Computed values

Formula, Space group, Theory, Shear modulus [GPa], Young's modulus [GPa], Poisson ratio, Density [g/cm³], Hydrostatic bulk modulus [GPa], Universal anisotropy index
Zn3Co4Nb2, "C2/m, monoclinic", r2SCAN, 75.3, 196, 0.30, 8.64, 164, 1.9